crystal	space group	method	result
Hf2SiPTe2	P-4m2, no. 115	rVV10	single-crystal elastic constant C33 52.60 GPa; single-crystal elastic constant C44 17.63 GPa; Poisson's ratio ν_H in the Hill approximation 0.236
Ta2CSeTe	P3m1, no. 156	rev-vdW-DF2	single-crystal elastic constant C33 70.25 GPa; single-crystal elastic constant C44 25.99 GPa; Poisson's ratio ν_H in the Hill approximation 0.195
Ca5Mg4Y	P4/mmm, no. 123	DFT (PBEsol)	single-crystal elastic constant C33 29.01 GPa; single-crystal elastic constant C44 26.01 GPa; Poisson's ratio ν_H in the Hill approximation 0.307; polycrystalline longitudinal sound velocity 4.528 km/s; polycrystalline shear wave velocity 2.390 km/s; Debye temperature Θ_D from the average sound velocity 252.4 K